{"compound": "LaYO2(O2)", "space_group": "Cm", "method": "DFT-PBEsol", "band gap temperature coefficient near 300 K at fixed lattice [meV/K]": -1.191, "optical dielectric constant ε∞ (PBEsol)": 4.40, "PBEsol static relative permittivity εr": 15.3, "average polar phonon energy (PBEsol) [meV]": 60}